rhombohedral RbSmO$_2$(0001)/hexagonal K$_3$Bi(0001) junction / r2SCAN+rVV10 with HSE06 band edges (remark: 4f levels left out) / E$_v$(film) - E$_v$(substrate) -2.97 eV / E$_c$(film) - E$_c$(substrate) 1.74 eV
P212121 BeO2H2(101) on R-3c FeBO3(0001) / r2SCAN+rVV10 with HSE06 band edges / E$_v$(film) - E$_v$(substrate) 0.47 eV / E$_c$(film) - E$_c$(substrate) 4.34 eV
rock-salt LiF(100)/rhombohedral InSe(0001) junction / r2SCAN+rVV10 with HSE06 band edges / E$_v$(film) - E$_v$(substrate) -3.44 eV / E$_c$(film) - E$_c$(substrate) 7.28 eV
orthorhombic AlInN$_2$(010) [wurtzite (10-10)]/hexagonal ZnO(0001)B junction, fit 4 / r2SCAN+rVV10 with HSE06 band edges / E$_v$(film) - E$_v$(substrate) -0.207 eV / E$_c$(film) - E$_c$(substrate) -0.214 eV
orthorhombic RuGa$_2$(001)/TiSi2-type RuAl$_2$(001) junction / r2SCAN+rVV10 with HSE06 band edges / E$_v$(film) - E$_v$(substrate) 0.0776 eV / E$_c$(film) - E$_c$(substrate) 0.0731 eV
Fd-3m MgAl2O4(110) on P21/c Ca3WO6(10-1) / r2SCAN+rVV10 with HSE06 band edges / E$_v$(film) - E$_v$(substrate) 0.161 eV / E$_c$(film) - E$_c$(substrate) 2.81 eV
α-Ge$_3$N$_4$(10$\bar{1}$0)/tetragonal CuInS$_2$(101) junction / r2SCAN+rVV10 with HSE06 band edges / E$_v$(film) - E$_v$(substrate) -2.01 eV / E$_c$(film) - E$_c$(substrate) 0.626 eV
rhombohedral BaSnF₆(10-10) with an orthorhombic CdP₂(100) overlayer / r2SCAN+rVV10 with HSE06 band edges / E$_v$(film) - E$_v$(substrate) 6.36 eV / E$_c$(film) - E$_c$(substrate) 0.724 eV
monoclinic As$_2$S$_3$(010)/cubic CdS(110) junction / r2SCAN+rVV10 with HSE06 band edges / E$_v$(film) - E$_v$(substrate) -0.10 eV / E$_c$(film) - E$_c$(substrate) 0.49 eV
P-6m2 InSe(0001) on R-3m CdCl2(0001) / r2SCAN+rVV10 with HSE06 band edges / E$_v$(film) - E$_v$(substrate) 3.25 eV / E$_c$(film) - E$_c$(substrate) -0.513 eV
cubic GaP(110)/tetragonal CuInS$_2$(110) junction / r2SCAN+rVV10 / E$_v$(film) - E$_v$(substrate) -0.34 eV
tetragonal CsN$_3$(101)/orthorhombic ZnGeN$_2$(100) junction / r2SCAN+rVV10 with HSE06 band edges / E$_v$(film) - E$_v$(substrate) -0.25 eV / E$_c$(film) - E$_c$(substrate) 1.88 eV
tetragonal KInTe$_2$(110)/hexagonal SrIn$_2$P$_2$(0001) junction / r2SCAN+rVV10 with HSE06 band edges / E$_v$(film) - E$_v$(substrate) -1.25 eV / E$_c$(film) - E$_c$(substrate) -0.641 eV
cubic RbF(100)/orthorhombic Sr$_2$Nb$_2$O$_7$(010) junction / r2SCAN+rVV10 with HSE06 band edges / E$_v$(film) - E$_v$(substrate) -1.82 eV / E$_c$(film) - E$_c$(substrate) 1.87 eV
orthorhombic Si$_2$N$_2$O(110)/hexagonal SrIn$_2$P$_2$(0001) junction / r2SCAN+rVV10 with HSE06 band edges / E$_v$(film) - E$_v$(substrate) -2.38 eV / E$_c$(film) - E$_c$(substrate) 3.27 eV
zinc-blende BeTe(110)/tetragonal AgInS$_2$(110) junction / r2SCAN+rVV10 (remark: not checked against measurements) / E$_v$(film) - E$_v$(substrate) 0.67 eV / E$_c$(film) - E$_c$(substrate) 1.92 eV
cubic AlSb(110)/orthorhombic LiB$_3$O$_5$(100) junction / r2SCAN+rVV10 with HSE06 band edges / E$_v$(film) - E$_v$(substrate) 5.25 eV / E$_c$(film) - E$_c$(substrate) -1.61 eV
rhombohedral Ba$_2$NF(0001)/orthorhombic BaB$_2$Se$_6$(001) junction / r2SCAN+rVV10 with HSE06 band edges / E$_v$(film) - E$_v$(substrate) 1.35 eV / E$_c$(film) - E$_c$(substrate) 0.60 eV
tetragonal CuGaSe$_2$(110)/cubic Si(110) junction / r2SCAN+rVV10 / E$_v$(film) - E$_v$(substrate) -0.07 eV
cubic AlSb(110)/tetragonal CdSnAs$_2$(110) junction / r2SCAN+rVV10 with HSE06 band edges (remark: not checked against measurements) / E$_v$(film) - E$_v$(substrate) 0.10 eV / E$_c$(film) - E$_c$(substrate) 1.46 eV
tetragonal SnO$_2$(100)/double perovskite Ca$_3$WO$_6$(010) junction, fit 2 / r2SCAN+rVV10 with HSE06 band edges / E$_v$(film) - E$_v$(substrate) 0.462 eV / E$_c$(film) - E$_c$(substrate) -1.30 eV
orthorhombic Mg$_2$SiO$_4$(101)/orthorhombic SrHfO$_3$(010) junction / r2SCAN+rVV10 with HSE06 band edges / E$_v$(film) - E$_v$(substrate) -0.122 eV / E$_c$(film) - E$_c$(substrate) 0.917 eV
monoclinic Bi$_2$In$_4$S$_9$(001)/cubic GaSb(110) junction / r2SCAN+rVV10 with HSE06 band edges / E$_v$(film) - E$_v$(substrate) -1.96 eV
cubic AlSb(110)/monoclinic ScTaO$_4$(110) junction / r2SCAN+rVV10 with HSE06 band edges / E$_v$(film) - E$_v$(substrate) 4.02 eV / E$_c$(film) - E$_c$(substrate) -0.22 eV
ferroelectric orthorhombic HfO$_2$(100)/orthorhombic Sr$_3$GeO(010) junction / r2SCAN+rVV10 with HSE06 band edges / E$_v$(film) - E$_v$(substrate) -5.52 eV / E$_c$(film) - E$_c$(substrate) -0.14 eV
loellingite FeAs$_2$(101)/orthorhombic SrZrO$_3$(010) junction / r2SCAN+rVV10 with HSE06 band edges / E$_v$(film) - E$_v$(substrate) 2.85 eV / E$_c$(film) - E$_c$(substrate) -1.12 eV
R-3m Bi2Se3(0001) on P-3m1 La2O2Se(0001) / r2SCAN+rVV10 with HSE06 band edges / E$_v$(film) - E$_v$(substrate) -0.77 eV
cubic InP(110)/tetragonal InGaP$_2$(100) [zincblende (110)] junction / r2SCAN+rVV10 with dielectric-dependent hybrid r2SCAN band edges (remark: not checked against measurements) / E$_v$(film) - E$_v$(substrate) 0.00 eV / E$_c$(film) - E$_c$(substrate) -0.36 eV
wurtz-kesterite Ag$_2$ZnSiS$_4$(010)/tetragonal Bi$_2$O$_2$Te(101) junction / r2SCAN+rVV10 with HSE06 band edges / E$_v$(film) - E$_v$(substrate) -0.948 eV / E$_c$(film) - E$_c$(substrate) 1.83 eV
orthorhombic AlO$_2$H(100)/cubic InP(110) junction / r2SCAN+rVV10 with HSE06 band edges / E$_v$(film) - E$_v$(substrate) -2.80 eV / E$_c$(film) - E$_c$(substrate) 3.66 eV
orthorhombic AlGaN$_2$(010) [wurtzite (10-10)]/orthorhombic MgSiN$_2$(100) junction / r2SCAN+rVV10 with HSE06 band edges / E$_v$(film) - E$_v$(substrate) 0.28 eV / E$_c$(film) - E$_c$(substrate) -0.92 eV
tetragonal HgCdTe$_2$(001) [zincblende (100)]/trigonal CaMg$_2$Bi$_2$(10$\bar{1}$1) junction / r2SCAN+rVV10 with HSE06 band edges / E$_v$(film) - E$_v$(substrate) -1.09 eV / E$_c$(film) - E$_c$(substrate) -1.22 eV